GdHfMn4 (P63/mmc) was studied in PBE+U, where its volume of the conventional unit cell (Z = 4) equals 375.8 Å³. Within r²SCAN, CsBiBr2 (P4/mmm) is found to have a volume of the conventional unit cell (4 atoms) of 147.2 Å³. Within GGA-PBE, LiCa2Sb (P63/mmc) is found to have a volume of the conventional unit cell of 255.2 Å³ and a number of formula units Z of 2. GaScNAs (P3m1) was studied in GGA-PBE, where its volume of the conventional unit cell equals 73.98 Å³ and its number of atoms in the cell equals 4. NiAlW2O8 (P1) was studied in r2SCAN+U, where its volume of the conventional unit cell equals 247.9 Å³ and its number of formula units Z equals 2. Within revPBE, RhCo (R-3m) is found to have a volume of the conventional unit cell (hexagonal axes) of 77.64 Å³ and a number of atoms in the cell of 6. Within r²SCAN, BiCuF6 (P42/m) is found to have a volume of the conventional unit cell of 196.3 Å³ and a number of formula units Z of 2. InZr3N5 (P-1) was studied in r²SCAN, where its volume of the conventional unit cell (72 atoms) equals 977.0 Å³.